Computed values

| formula | symmetry | functional | remark | result |
|---|---|---|---|---|
| Fe2Ni4N | Cmmm | DFT (r2SCAN) | - | unit cell volume (Z = 2) 148.7 Å³ |
| CsCl-type MnHg | Pm-3m | MACE-MPA-0 (machine-learned potential) | not the ground state | conventional cell volume (2 atoms) 36.57 Å³ |
| wurtzite GaBi | P63mc | PET-OMAD-S (machine-learned potential) | - | unit cell volume (Z = 2) 126.5 Å³; volume per atom 31.64 Å³ |
| K4OCl2 | I4/mmm | N12 | - | volume of the unit cell 412.0 Å³; number of atoms in the cell 14; volume per atom 29.43 Å³ |
| ZrNi6P4 | P-6m2 | rVV10 | - | unit cell volume (11 atoms) 136.7 Å³ |
| Sc6ZnAl5 | Cmmm | DFT (r2SCAN) | - | volume of the unit cell 457.6 Å³; number of atoms in the cell 24; volume per atom 19.07 Å³ |
| InAlGa2S6 | Cm | DFT (r2SCAN) | - | conventional cell volume 407.3 Å³; number of atoms in the cell 20 |
| elemental silver (Ag) | Fm-3m | DFT (LDA) | - | conventional cell volume (4 atoms) 64.04 Å³ |
| ZrCuSi2 | P4/nmm | DFT-PBEsol | - | unit-cell volume 121.2 Å³; number of atoms in the cell 8; volume per atom 15.15 Å³ |
| Hf2MoZn | P4/mmm | DFT (r2SCAN) | - | unit cell volume 72.72 Å³; number of formula units Z 1 |
| NiIn4 | Pm-3m | DFT (r2SCAN) | - | cell volume V 122.1 Å³; number of atoms in the cell 5; volume per atom 24.42 Å³ |
| Cd4PbS4Se | R3m | WC | - | cell volume V (hexagonal axes, Z = 3) 809.0 Å³ |
| V4W | R-3m | MACE-MPA-0 (machine-learned potential) | - | unit cell volume (hexagonal axes) 209.4 Å³; number of formula units Z 3 |
| In4NPAs2 | R3m | DFT-PBE | - | volume of the conventional unit cell (hexagonal axes) 605.6 Å³; number of atoms in the cell 24 |
| 3R-silver indium oxide | - | DFT-PBEsol | doubtful: it relaxed to a cell whose proportions differ from the given one's by over 8% | unit cell volume (hexagonal axes) 175.9 Å³; number of formula units Z 3 |
| FePTe3 | C2/m | rVV10 | - | volume of the conventional unit cell (Z = 4) 511.2 Å³; volume per atom 25.56 Å³ |
| Ga2AlAsSb2 | P3m1 | DFT-PBEsol | - | volume of the unit cell (6 atoms) 159.6 Å³ |
| AuPbAs | R3m | DFT-PBEsol | - | unit cell volume (hexagonal axes) 284.6 Å³; number of atoms in the cell 9 |
| BaY3Ru | Pmma | r2SCAN+SOC | - | volume of the conventional unit cell (Z = 2) 337.3 Å³ |
| BeCdSe2 | Pmn21 | PET-MAD-S 1.6 (machine-learned potential) | - | volume of the conventional unit cell 178.0 Å³; number of atoms in the cell 8; volume per atom 22.25 Å³ |
| Y2BiO3Br3 | C2/m | r2SCAN+rVV10 | - | unit cell volume (Z = 4) 734.4 Å³ |
| In2TeS | Pmn21 | DFT-PBEsol | - | cell volume 214.9 Å³; number of formula units Z 2 |
| CaZnS2 | Pna21 | DFT (r2SCAN) | - | unit cell volume 339.4 Å³; number of atoms in the cell 16 |
| Ag2Ta4O11 | R-3c | DFT (r2SCAN) | - | conventional cell volume (hexagonal axes, Z = 6) 1241 Å³; volume per atom 12.17 Å³ |